| compound | space group | system | theory | remark | result | observed |
|---|---|---|---|---|---|---|
| β-Li3PO4 | - | Ca at the Li position (Ca(Li)), 2a site at (0, 0.16, 0) | HSE06 | - | ε(1+/1−) − Ev 6.64 eV; Ec − ε(1+/1−) 1.37 eV | - |
| monolayer MoTe2 on Ta(100) | - | - | r2SCAN+rVV10 with HSE06 band edges | the sheet didn't stay whole; this method failed a lab check: a barrier's change between two contacts, against spectra | barrier height ΦBn 0.617 eV; barrier height ΦBp 0.759 eV | - |
| Ta5NbCN2 | P3m1 | - | PBEsol | doubtful | electronic DOS in a window of about ±0.2 eV centered on the Fermi energy 0.366 states/eV per atom | - |
| Pd8GeBi2 | Immm | - | r²SCAN | - | number of electrons in occupied 4d states per Pd atom 9.4; occupied Pd 4d band center relative to the Fermi level -2.82 eV; number of electrons in occupied 4s states per Ge atom 1.4; occupied Ge 4s band center relative to the Fermi level -9.74 eV; number of electrons in occupied 4p states per Ge atom 2.7; occupied Ge 4p band center relative to the Fermi level -4.18 eV | - |
| YFeRh4Ga2 | P4/mmm | - | r²SCAN | - | Fe–Rh nearest-neighbor distance 2.59 angstrom; Rh–Ga nearest-neighbor distance 2.59 angstrom; Y–Rh nearest-neighbor distance 2.79 angstrom | - |
| RbYIn2Cl6 | R3 | - | SevenNet-l3i5 (machine-learned potential) | - | lowest zone-centre optic mode frequency (negative when imaginary) 24.86 1/cm | - |
| Ni2GaGe2 | Pmmn | - | SG4 | - | electronic DOS in a window of about ±0.2 eV centered on the Fermi energy 0.357 states/eV per atom | - |
| Nb2S9 | P-1 | F at the S position (F(S)), 2i site at (0.4, 0.09, 0.21), under the growth conditions most favorable for the defect | r2SCAN+rVV10 with HSE06 band edges | - | ΔHf (EF = E_VBM + Eg/2) 0.43 eV | - |
| Ti3MoIr | Cmcm | - | r²SCAN | - | N_3d(EF) of Ti in states/(eV·Ti atom) 0.34; N_4d(EF) of Mo in states/(eV·Mo atom) 0.22; N_5d(EF) of Ir in states/(eV·Ir atom) 0.094 | - |
| RbPbIrH6 | P3m1 | - | PBEsol | - | lowest zone-centre optic mode frequency (negative when imaginary) 58.45 1/cm; average electronic part of the relative permittivity 5.432; static refractive index n(0) averaged over directions 2.331; birefringence (ne − no) -0.566 | - |
| K3AlO3 | C2/m | electrons | HSE06 + spin-orbit coupling | - | (PF/τ)_max (300 K) 2.8 ×10¹⁰ W/(m K² s); (PF/τ)_max (600 K) 7.8 ×10¹⁰ W/(m K² s); (PF/τ)_max (900 K) 14 ×10¹⁰ W/(m K² s) | - |
| Ag2HgSiSeS3 | Cm | neutral Se-site vacancy (V(Se)) | HSE06 | - | net magnetic moment of the vacancy supercell relative to the pristine supercell 0.00 Bohr magnetons | - |
| ScZn2 | P6/mmm | -3% biaxial strain in (0001), no Poisson relaxation | PET-OMat-S (machine-learned potential) | without LO-TO splitting | ω_max(Γ) 247 1/cm | - |
| RhCu5 | R32 | neutral Rh-site vacancy (V(Rh)), supercell size: 24 atoms, chemical potential limit: Cu-rich | PBEsol | - | E_form 1.3 eV | - |
| CoIrAg | I4mm | - | PBEsol | - | heat of formation 0.3 eV atom⁻¹ | - |
| Cu (100) [Fm-3m]/Pb2ZrTiO6 (110) [I4mm] [perovskite (100)] interface | - | - | r2SCAN+rVV10 with HSE06 band edges | this method failed a lab check: a barrier's change between two metals on one substrate | barrier height ΦBp 2.78 eV | - |
| LiInTeS4 | Imma | - | r²SCAN | - | VB1–VB2 splitting 0.15 eV | - |
| Fr2SeF6 | P-3m1 | - | r²SCAN | - | electron effective mass m* 1.80 m_0 | - |
| Ca4Pd5As5 | Cmcm | - | r²SCAN | - | N_3d(EF) of Ca in states/(eV·Ca atom) 0.21; N_4d(EF) of Pd in states/(eV·Pd atom) 0.30; N_4s(EF) of As in states/(eV·As atom) 0.017; N_4p(EF) of As in states/(eV·As atom) 0.45 | - |
| baddeleyite (ZrO2) | - | H interstitial complexed with Ta at the Zr position (H(i)–Ta(Zr)) | HSE06 | - | metastable ε(2+/1+) − Ev 4.36 eV; metastable Ec − ε(2+/1+) 0.85 eV; metastable ε(1+/0) − Ev 3.06 eV; metastable donor ionization energy (1+/0) 2.15 eV | - |
| Mg3ZnGa3Ge2 | P-62m | - | r²SCAN | - | atomic volume 18 Å³/atom | - |
| Pt6Cu5Al | Cmmm | - | r²SCAN | - | unscreened free-electron (Drude) plasma energy 6.04 eV; smallest principal Drude plasma energy ħω_p 5.93 eV; localized surface plasmon resonance quality factor −ε1/ε2 at 633 nm 0.39; solar-weighted absorptance of an optically thick sample 33 %; visible light transmittance of a 10 nm film 27 %; width of the hyperbolic region 0.00 eV | - |
| HfTi3Bi2As2 | P3m1 | - | r²SCAN | - | DOS at the Fermi level 0.36 per eV per atom | - |
| Ce2Si7 | Cmmm | - | r²SCAN | - | ⟨q_Bader⟩(Ce) 1.35 e; ⟨q_Bader⟩(Si) -0.39 e | - |
| CaLa2ZrAs4 | P2/m | - | r2SCAN+rVV10 | metallic, and in good metals electrons carry most of the heat | B/G 1.62; longitudinal speed of sound 4.95 km/s; transverse speed of sound 2.88 km/s; mean sound velocity vm 3.19 km/s; Debye temperature 322 K; lower limit of lattice thermal conductivity 0.68 W m⁻¹ K⁻¹ | - |
| double perovskite Sr2YTaO6 | - | partner: Al(001), face: (1 1 -1) | r²SCAN | - | r2SCAN work of adhesion to Al(001) 0.97 J/m2 | - |
| CrPt3 | I4/mmm | collinear uudd ordering | PBEsol+SOC | - | electronic DOS in a window of about ±0.4 eV centered on the Fermi energy 1.070 states/eV per atom; max. atomic spin moment ms 2.268 Bohr magnetons; largest magnitude of the atomic orbital moment μL 0.112 Bohr magnetons; energy relative to the ferromagnetically initialized state -42.04 meV per Cr atom | CrPt3 (Pm-3m): ordered moment 2.22 μB (for Cr, 300 K, ordered alloy) |
| Nb8Re | I4/mmm | - | PBEsol+DMFT | - | highest long-lived on-site d-electron moment in the paramagnetic (PM) phase 0.136 Bohr magnetons; largest instantaneous d-shell magnetic moment 1.735 Bohr magnetons; quasiparticle mass enhancement 1.108 | - |
| Nb2Ru5ZnB2 | P4/mbm | - | r²SCAN | - | unscreened free-electron (Drude) plasma energy 3.77 eV; smallest principal Drude plasma energy ħω_p 2.46 eV; position of the lowest plasmon resonance 15.06 eV; solar-weighted absorptance of an optically thick sample 44 %; visible light transmittance of a 10 nm film 15 %; width of the hyperbolic region 0.00 eV | - |
| BaZrTe3 | Pnma | - | r2SCAN+rVV10 | - | atomic volume 34 Å³/atom | - |
| m-HfO2 | - | Ti at the Hf position (Ti(Hf)) | PBE0 | - | ε(1+/0) − Ev 0.69 eV; acceptor ionization energy (0/1−) 4.12 eV; ε(1−/2−) − Ev 5.71 eV | - |
| RuPdZnGa | Pmmm | - | r²SCAN | - | DOS at the Fermi level 0.33 per eV per atom | - |